{"compound": "Sr6AgN", "space_group": "C2/m", "method": "r2SCAN+rVV10", "J_s [T]": 0.023, "spin polarization ratio at the Fermi level [%]": 16}